First-principles data

LaAuOSe (Cmme), (023) surface, ending in Se over La | r2SCAN | calculated forbidden gap width at the crystal surface: 1.14 eV
VInO4-V(010) slab, outermost layer 2 O, subsurface In | r2SCAN | calculated forbidden gap width at the crystal surface: 1.98 eV
CrCaSrF7(001) slab (Pnma), outermost layer Ca, subsurface 2 F | r2SCAN+U | calculated forbidden gap width at the crystal surface: 3.82 eV
orthorhombic Bi2Se3(201) slab (Pnma), outermost layer Se, subsurface Bi | r2SCAN+rVV10 | calculated forbidden gap width at the crystal surface: 0.97 eV